Computed values

* Sr2NiPt2 (space group Immm): r2SCAN meta-GGA G 35.4 GPa, Young modulus 92.9 GPa, transverse contraction ratio 0.31, density 9.34 g/cc, bulk modulus under hydrostatic loading 80.7 GPa, universal anisotropy 0.87